{"formula": "MgMnPN3", "sg": "No. 9", "xc": "r2SCAN+rVV10", "largest atomic moment [μB]": 3.85, "magnetisation [T]": 0.00, "lead of parallel spins over the best other order [meV per magnetic atom]": -145.7}
{"formula": "Lu2YFe3Al3", "sg": "Imma", "xc": "DFT-r2SCAN", "remark": "the magnetic order is undecided", "largest atomic moment [μB]": 2.59, "magnetisation [T]": 0.43, "size of the spin polarisation at Fermi level [%]": 18, "lead of parallel spins over the best other order [meV per magnetic atom]": 3}
{"formula": "MnHfS2", "sg": "P63/mmc", "xc": "DFT-r2SCAN", "largest atomic moment [μB]": 4.10, "magnetisation [T]": 0.00, "size of the spin polarisation at Fermi level [%]": 0.0, "lead of parallel spins over the best other order [meV per magnetic atom]": -80}
{"formula": "Ca2CuH6", "sg": "No. 225", "xc": "DFT-r2SCAN", "remark": "the magnetic order is undecided", "largest atomic moment [μB]": 0.07, "magnetisation [T]": 0.03, "size of the spin polarisation at Fermi level [%]": 12, "lead of parallel spins over the best other order [meV per magnetic atom]": 1}